First-principles data

When Na₂AgPS₄ in P2₁ is calculated with r2SCAN, the unit cell volume is 365.8 Å³ and the number of atoms in the cell is 16.
We ran SOGGA11 on Ag2Al in I4/mmm and found that its unit cell volume (6 atoms) is 104.0 Å³ and its volume per atom is 17.33 Å³.
We ran r2SCAN on Mg₂IrP in Amm2 and found that its unit cell volume (Z = 2) is 138.7 Å³.
We ran BEEF-vdW on SrMgAgZn in R3m and found that its unit cell volume (hexagonal axes) is 321.3 Å³, its number of formula units Z is 3 and its volume per atom is 26.78 Å³.
We ran r2SCAN+rVV10 on Zn₂TeSe in R3m and found that its unit cell volume (hexagonal axes) is 303.0 Å³ and its number of formula units Z is 3.
When LaCu₃Al₂ in P6/mmm is calculated with PBEsol, the unit cell volume (6 atoms) is 98.75 Å³ and the volume per atom is 16.46 Å³.
When Hf6NiSi3 in Amm2 is calculated with r2SCAN, the unit cell volume (Z = 2) is 357.0 Å³.
We ran r2SCAN on Ir₂GaSi in Fm3̄m and found that its unit cell volume is 216.8 Å³ and its number of formula units Z is 4.
We ran PBEsol on Sn₅SSe₂Te₂ in Imm2 and found that its unit cell volume is 554.6 Å³ and its number of formula units Z is 2.
We ran HSEsol on Cu12Nb4Te15Se in R3m and found that its unit cell volume (hexagonal axes) is 2458 Å³ and its number of formula units Z is 3.
When MgZn₂CdO₄ in Pm is calculated with PBEsol, the unit cell volume is 103.0 Å³ and the number of formula units Z is 1.
When cubic perovskite cesium cadmium fluoride is calculated with MS-B86bl, the unit cell volume (5 atoms) is 96.31 Å³ and the volume per atom is 19.26 Å³.
We ran r2SCAN on MgCuAl in P6̄2m and found that its unit cell volume is 140.1 Å³ and its number of atoms in the cell is 9.
When MoAl₂Cu₃ in C2 is calculated with HSE06, the unit cell volume is 163.4 Å³, the number of formula units Z is 2 and the volume per atom is 13.62 Å³.
When ZrNbAlC in P3̄m1 is calculated with SevenNet-0 (machine-learned potential), the unit cell volume (8 atoms) is 129.2 Å³.
When GaB4N3P2 in Imm2 is calculated with MS0, the unit cell volume (20 atoms) is 186.4 Å³ and the volume per atom is 9.322 Å³.
We ran r2SCAN+rVV10 on KCuS in Pnma and found that its unit cell volume is 342.4 Å³ and its number of formula units Z is 4.
When Fe₈Co₂Ga in C2/m is calculated with r2SCAN, the unit cell volume is 258.9 Å³ and the number of formula units Z is 2.
We ran PET-OMAD-S (machine-learned potential) on L12 VRh₃ and found that its unit cell volume (Z = 1) is 52.86 Å³.
When Nb₃Fe₂Co₄Al₃ in P3̄m1 is calculated with PBEsol, the unit cell volume is 152.5 Å³ and the number of atoms in the cell is 12.
When Sr₅Fe₅O₁₄ in Pmmm is calculated with r2SCAN+U, the unit cell volume is 576.0 Å³ and the number of atoms in the cell is 48.
We ran PBEsol on V₄PdZn in P4/mmm and found that its unit cell volume (Z = 1) is 80.20 Å³.
We ran r2SCAN+U on Cu₂MgO₄ in P2/c and found that its unit cell volume (Z = 2) is 151.6 Å³.
We ran r2SCAN on CaAuP in P6₃/mmc and found that its unit cell volume (6 atoms) is 124.8 Å³.